Calculated properties

Crystal & Space group & Theory & Calculated band gap with spin-orbit coupling [eV] \\
\hline
Mg2Pd5Au & #55 & DFT (r2SCAN) & 0.00 \\